Computed values

DFT (r2SCAN) gives tetragonal Cu3Ti5 (001) (space group P4/mmm, No. 123) an adsorption energy of F by r2SCAN of -2.359 eV.